Simulation summary

ordered Mg₀.₂₅Hg₀.₇₅Te₀.₂₅Se₀.₇₅ (space group Cm); r²SCAN; lowest ω_opt(Γ) (< 0 if imaginary): 18.49 cm^-1